Computed values

At the HSE06 hybrid DFT level, rhombohedral TaBiBa₂O₆ (space group R3̄) shows a unit cell volume (hexagonal axes) of 470.7 Å³, a number of formula units Z of 3 and a volume per atom of 15.69 Å³.

According to HSE06 hybrid DFT, rhombohedral Cu₂CoLa (space group R3m) has a unit cell volume (hexagonal axes, Z = 3) of 216.9 Å³.

According to HSE06 hybrid DFT, rhombohedral Zn₃HgS₃Se (space group R3m) has a unit cell volume (hexagonal axes) of 531.9 Å³ and a number of formula units Z of 3.

According to r²SCAN+rVV10, rhombohedral PdKGe₂ (space group R3̄m) has a unit cell volume (hexagonal axes) of 283.8 Å³, a number of atoms in the cell of 12 and a volume per atom of 23.65 Å³.

According to BEEF-vdW, cubic Al₂CoRh (space group Fm3̄m) has a unit cell volume (16 atoms) of 203.4 Å³ and a volume per atom of 12.71 Å³.

According to DFT (PBEsol), tetragonal Pd₈Ir (space group I4/mmm) has a unit cell volume (18 atoms) of 260.3 Å³.

According to DFT-LDA, orthorhombic CuAgO (space group Cmme) (remark: doubtful: it relaxed to a cell whose proportions differ from the given one's by over 8%) has a unit cell volume of 170.0 Å³ and a number of atoms in the cell of 12.

At the DFT (PBE) level, ScV2N2Cl (space group P-6m2) shows a unit cell volume of 75.13 Å³, a number of formula units Z of 1 and a volume per atom of 12.52 Å³.

According to r²SCAN+D4, orthorhombic BiYS₂I₂ (space group Pmm2) has a unit cell volume of 213.3 Å³ and a number of atoms in the cell of 6.

According to GAM, BaCuSeO6 (space group P312) has a unit cell volume of 130.4 Å³, a number of formula units Z of 1 and a volume per atom of 14.49 Å³.

According to HSE06 hybrid DFT, monoclinic Bi₂CuS₄ (space group C2/m) has a unit cell volume (Z = 4) of 641.6 Å³.

According to r²SCAN+D3(BJ)-ATM, Sc2YAlN4 (space group Cm) has a unit cell volume of 183.9 Å³, a number of formula units Z of 2 and a volume per atom of 11.49 Å³.

According to DFT (PBEsol), orthorhombic AgNiSr₂Si₆ (space group Amm2) has a unit cell volume of 359.4 Å³ and a number of formula units Z of 2.

According to PET-OMat-S (machine-learned potential), cubic SnInPt (space group F4̄3m) has a unit cell volume (12 atoms) of 273.6 Å³ and a volume per atom of 22.80 Å³.

At the HSE06 hybrid DFT level, tetragonal InBeHgCuTe₄ (space group I4̄) shows a unit cell volume (Z = 2) of 467.4 Å³.

At the r²SCAN+rVV10 level, triclinic PdKHCl₆ (space group P1̄) shows a unit cell volume (9 atoms) of 203.2 Å³.